First-principles data

crystal	space group	system	functional	remark	result
Tl4RaSe7	Pc	-	r2SCAN+rVV10	-	mass density 7.00 g/cm3; energy above the convex hull of competing phases 84 meV/atom; cohesive energy (E_coh) 3.07 eV atom⁻¹
Sr2RhN	P4/mmm	-	r2SCAN+rVV10	-	volume-specific absorption cross-section σ_abs/V of a small sphere in H₂O (400–700 nm) 38 μm²/μm³; volume-specific absorption cross-section σ_abs/V of a small sphere in H₂O (700–1350 nm) 7.7 μm²/μm³
ZnSi3ON4	Cc	temperature: 300, grain: 20	r2SCAN	-	r2SCAN-BTE phonon thermal conductivity at room temperature, maximised over all directions 23.62 W/(m K); average lattice thermal conductivity κ_L at room temperature without isotope scattering (Boltzmann transport equation, r2SCAN) 19.73 W/(m K); 4ph scattering rate Γ_4ph normalised by the total rate for heat-carrying modes at room temperature (BTE with r2SCAN force constants) 11.8 %; phonon mean free path at which the normalized cumulative κ_L reaches 0.5 (BTE with r2SCAN, T = 300 K) 105.8 nm; r2SCAN-BTE κ_l ∥ a at room temperature 18.19 W/(m K); component of the lattice thermal conductivity tensor along b at room temperature (DFT-r2SCAN, BTE) 16.14 W/(m K)
3R-molybdenum diselenide	R3m	carriers: electrons	full matrix elements in PBEsol, on HSE06's bands	not converged	μ_n computed using full matrix elements 240 cm² V⁻¹ s⁻¹
BaIrGe2	Cmcm	-	r2SCAN	-	bandwidth of hyperbolic dispersion 0.00 eV; average interband ε₂ between 800 and 2500 nm 28
selenium dioxide	P2_12_12_1	-	r2SCAN+rVV10 and r2SCAN	signs depend on the cell's orientation	piezoelectric stress coefficient e14 0.13 C/m²; piezoelectric stress coefficient e25 0.46 C/m²; piezoelectric stress coefficient e36 0.61 C/m²
tetragonal CdSiAs2(101) on top of tetragonal CdSnP2(101)	-	-	r2SCAN+rVV10	not checked against measurements	VBM of CdSiAs2 relative to CdSnP2 0.16 eV; CBM of CdSiAs2 relative to CdSnP2 0.44 eV
ilmenite zinc metastannate	-	+1.5% isotropic strain within the (0001) plane	r2SCAN	-	cell volume per atom 11.6 A^3/atom
cobalt(III) phosphate	Cmcm	-	r2SCAN+U	-	total magnetic moment per atom 0.00 μB/atom
Ti2V4O9	P-3c1	gap: own, wavelength: 1200, thickness: 50	r2SCAN+U with independent particles and r2SCAN+U's gap	-	spread in the absorption edge across light polarizations 0.13 eV; optical absorption coefficient α at 1200 nm 4.83 per μm; photovoltaic efficiency limit for an absorber thickness of 50 nm 23.8 %; independent-particle electronic dielectric constant 9.67
TiPtSi	F-43m	CB electrons	r2SCAN with spin–orbit coupling	The undoped crystal's own electrons and holes change the coefficient by 10 μV/K or more up to 10¹⁸ per cm³ at 900 K, and the second set's often at heavier doping and lower temperature too. Those values hang on the gap, and on giving electrons and holes the same relaxation time. HSE06 gives these bands a gap of 1.55 eV	Seebeck coefficient at 600 K and a carrier concentration of 1e+18 cm⁻³ -620 uV/K; Seebeck coefficient at 600 K and a carrier concentration of 1e+19 cm⁻³ -423 uV/K; Seebeck coefficient at 600 K and a carrier concentration of 1e+20 cm⁻³ -232 uV/K; Seebeck coefficient at 600 K and a carrier concentration of 1e+21 cm⁻³ -85 uV/K
Sb3SeCl7	Cm	-	r2SCAN+rVV10	-	number of electrons in occupied 5s states per Sb atom 1.9; centroid of the occupied Sb 5s PDOS (E_VBM = 0) -7.45 eV; number of electrons in occupied 5p states per Sb atom 2.1; number of electrons in occupied 4p states per Se atom 4.4; centroid of the occupied Se 4p PDOS (E_VBM = 0) -1.92 eV; number of electrons in occupied 3p states per Cl atom 5.4
Sn3GeO5	P2_1	CB electrons	r2SCAN with spin–orbit coupling	-	maximum PF/τ at room temperature 8.6 ×10¹⁰ W/(m K² s); maximum PF/τ at 600 K 25 ×10¹⁰ W/(m K² s); maximum PF/τ at 900 K 41 ×10¹⁰ W/(m K² s)
NbCoP	Pnma	neutral Nb vacancy, Nb-rich	r2SCAN	-	unrelaxed formation energy E_f 2.27 eV; change in total magnetic moment -3.6 μB
B-Nb2O5	C2/c	at 600 K	r2SCAN	-	100 × F_cubic/F_harmonic at classical thermal displacements 20; 4ph percentage of the scattering rate of heat-carrying modes 10; Wigner coherence term as a percentage of total κ_L 22
Ti3Se	I-4	-	TM	doubtful: it includes the strain energy of another functional's geometry	formation energy -0.71 eV atom⁻¹
Th4GeAsS2	P2/m	-	r2SCAN+rVV10	-	S 3p partial density of states at the Fermi level per eV per S atom 0.058
Ni5GeSb	P4/mmm	-	r2SCAN	-	ω_p 3.65 eV; rms band velocity at the Fermi level 3.67 ×10⁵ m/s; ρ_0λ product 14.6 ×10⁻¹⁶ Ω m²; lowest Drude plasma frequency 3.55 eV; Drude plasma energy (maximum over directions) 3.70 eV; ρλ product along the best axis 14.3 ×10⁻¹⁶ Ω m²
RbLiPaSe3	Cmcm	-	r2SCAN+rVV10	-	hull distance 0.0 meV/atom; cohesive energy (E_coh) 4.53 eV atom⁻¹; mass density 5.42 g/cm3; heat of formation with spin-orbit effects included -1.621 eV atom⁻¹
Bi2ZnF8	C2/m	-	r2SCAN	-	dimensionless Fröhlich coupling strength for electrons 6.42; Fröhlich α (holes) 6.26; average longitudinal optical (LO) phonon energy 49 meV
RaMnN2	Cmce	-	r2SCAN	-	cell volume per atom 17.1 A^3/atom
InGaAsP	I2_12_12_1	-	r2SCAN+rVV10	-	formation energy -0.40 eV atom⁻¹
Na2BeGeSe3S	P1	-	r2SCAN	-	frequency of the lowest Γ-point optical mode (negative values denote imaginary frequencies) 67.07 1/cm; mean clamped-ion dielectric constant 5.080; polarization-averaged long-wavelength refractive index 2.254
Mg3Ir2PdIn3	P-62m	-	r2SCAN	-	shear modulus G 43.0 GPa; elastic modulus (E) 114 GPa; ν 0.33; mass density 9.33 g/cm3; K 106 GPa; A_U 0.13